Simulation summary

In$_2$(CN$_2$)$_3$ in R$\bar{3}$c, rhombohedral, antisite indium on the nitrogen sublattice (In$_{\mathrm{N}}$); r²SCAN with HSE06 band edges; unpaired electrons (charge +4) 0.00; unpaired electrons (charge +2) 0.00; unpaired electrons (charge +1) 1; unpaired electrons (charge 0) 0.00
β-ThCl$_4$; r²SCAN+rVV10 shifted to the HSE06 gap; refractive index at 589 nm (across c) 1.95; refractive index at 589 nm (along c) 1.92
MgZn$_2$Se$_3$ in Cc, monoclinic; DD-r²SCANH with spin-orbit coupling; computed band gap 3.2 eV
LaAu$_2$Ga$_3$ in C2/m, monoclinic; r2SCAN meta-GGA; volume 21 Å³ per atom
La2NiPdC in P4/mmm; r2SCAN meta-GGA; plasma frequency 3.71 eV; rms Fermi velocity 4.98 ×10⁵ m/s; resistivity times mean free path 18.5 ×10⁻¹⁶ Ω m²; lowest plasma frequency 3.16 eV; highest plasma frequency 4.63 eV; resistivity times mean free path along best axis 11.7 ×10⁻¹⁶ Ω m²
Ca4RhPd in C2/c; r2SCAN meta-GGA; nearest neighbours (Ca–Rh) 2.87 Å; nearest neighbours (Ca–Pd) 2.95 Å
La$_2$PdAuZn$_4$ in Amm2, orthorhombic; r2SCAN meta-GGA; computed band gap with spin-orbit coupling 0.00 eV
Sr$_5$V$_3$O$_{13}$ in P6$_3$/m, hexagonal, neutral vanadium-site vacancy (v$_{\mathrm{V}}$), V-rich; r2SCAN meta-GGA; defect formation energy 12.3 eV
Cr$_6$O$_{11}$ in P$\bar{1}$, triclinic; r²SCAN+U; density 4.94 g/cm³; energy above competing phases 12 meV/atom; states at Fermi level 0.28 per eV per atom
bixbyite In$_2$O$_3$, zinc-zinc pair (Zn$_{\mathrm{In}}$–Zn$_{\mathrm{In}}$); HSE06 hybrid DFT; transition level above valence band (0/-2) 1.70 eV; transition level below conduction band (0/-2) 0.90 eV
Pb$_{0.095}$Ba$_{0.905}$TiO$_3$ in P4mm, tetragonal, random solid solution; r2SCAN meta-GGA (remark: The cell didn't keep the structure that is given, since the atoms of one kind of site moved 0.10 Å together, so its values are those of a distorted form); volume 13 Å³ per atom
hexagonal Ru$_2$B$_3$ (10$\bar{1}$0) with a fcc Pb (111) overlayer; r²SCAN+rVV10; work of separation 2.09 J/m²; shortest distance across 2.65 Å; contact potential -1.39 eV
hP6-WB$_2$; DFT-LDA; density of states within about 0.4 eV of the Fermi level 0.148 states/eV per atom
HgP2 in Pna21, (110) surface, ending in Hg over HgP2, from the bulk band edges; r2SCAN meta-GGA; surface electron affinity 3.5 eV
ordered CdS$_{0.25}$Se$_{0.5}$Te$_{0.25}$ in C2/m, monoclinic; r2SCAN meta-GGA; density of states within about 0.2 eV of the Fermi level 0.097 states/eV per atom
NiAl in Imma, orthorhombic; WC; density of states within about 0.2 eV of the Fermi level 0.247 states/eV per atom; mean Fermi velocity 6.806 10⁵ m/s
BiCuMgS$_3$ in P2$_1$/m, monoclinic; r2SCAN meta-GGA; volume 20 Å³ per atom
ordered Mg$_{0.5}$Cd$_{0.25}$Zn$_{0.25}$Te in Cm, monoclinic, uniaxial strain ε = -1.5% along [010]; r2SCAN meta-GGA; lowest optical phonon at the zone centre (negative if imaginary) 35.15 cm⁻¹; mean electronic relative permittivity 6.122; long-wavelength refractive index (mean over directions) 2.474
CeIrSb in Pnma, orthorhombic, 193Ir Mössbauer spectrum; r2SCAN meta-GGA; isomer shift against Ir metal (Ir) -0.01 mm/s
Ba3Cr2SbO9 in Ama2; r²SCAN+U; mean electron mass 7.30 electron masses
orthorhombic InBr (010) with a rhombohedral Ti$_8$C$_5$ (0001) overlayer; r²SCAN+rVV10; shortest distance across 2.53 Å; interface dipole 0.78 eV
MgMnMo$_2$O$_8$ in P2, monoclinic, periodic 1/1 multilayer; r2SCAN meta-GGA; energy of formation -2.4 eV per atom
NiPd$_2$Cu in P4/mmm, tetragonal; r2SCAN meta-GGA; unscreened plasma energy of free electrons 6.01 eV; least unscreened plasma energy over polarisations 5.84 eV; plasmonic quality −ε1/ε2 at 633 nm 0.63; sunlight absorbed by an opaque piece 30 %; daylight through a 10 nm film 24 %; width of hyperbolic range 0.00 eV
CaSnV2O8 in C2/m, at 600 K; r2SCAN meta-GGA; lattice thermal conductivity 2.5 W/(m K); isotopically pure lattice thermal conductivity 2.5 W/(m K); lattice thermal conductivity in 100 nm grains 2.2 W/(m K); lattice thermal diffusivity 0.95 mm²/s; isochoric heat capacity 2.65 MJ/(m³ K); heat capacity weighted anharmonic linewidth percent of frequency 4.8
Mg2Zn2SSe3 in Fmm2, 3 + 3 superlattice; r²SCAN50; computed band gap 5.5 eV
Ga$_4$AlInN$_6$ in R3, rhombohedral, under biaxial strain of +2% in the (11$\bar{2}$0) plane; SevenNet-0 (machine-learned potential); energy relative to the unstrained cell 9.081 meV/atom; mean in-plane stress, positive in tension 5.875 GPa
Ta$_2$Nb$_6$Mo in P$\bar{1}$, triclinic; r2SCAN meta-GGA; volume 18 Å³ per atom
NbFeNiAl in F$\bar{4}$3m, cubic; r²SCAN + SOC; orbital moments (spins along a, Fe) 0.012 μB; orbital moments (spins along a, Ni) 0.038 μB
TiNb$_2$S$_6$ in C2/m, monoclinic; r²SCAN+rVV10; exfoliation energy 23.8 meV/Å²; exfoliation energy 79 meV/atom; layer states at Fermi level 0.47 per eV per atom; layer work function 5.55 eV; layer thickness between outermost nuclei 3.06 Å
CaAg2SnS4 in I-42m; r²SCAN+rVV10; electron density of states mass 0.27 m_e; effective density of conduction states at 300 K 3.4e+18 per cm³; distance to the next conduction band 1.74 eV; hole mass 0.98 m_e; hole density of states mass 1.7 m_e; effective density of valence states at 300 K 5.4e+19 per cm³
ordered Hf$_{0.5}$Zr$_{0.5}$O$_2$ in Pmn2$_1$, orthorhombic; DFT (PBEsol) (remark: without LO-TO splitting); top optical phonon 684 cm⁻¹
Sr$_2$Mn$_2$CuAs$_2$O$_2$ in I$\bar{4}$m2, tetragonal; r2SCAN meta-GGA; electrons per atom (filled shells, Mn 3d) 5.3; band centre from the Fermi level (filled shells, Mn 3d) -3.36 eV; electrons per atom (filled shells, Cu 3d) 9.8; band centre from the Fermi level (filled shells, Cu 3d) -2.89 eV; electrons per atom (filled shells, As 4s) 1.7; band centre from the Fermi level (filled shells, As 4s) -11.16 eV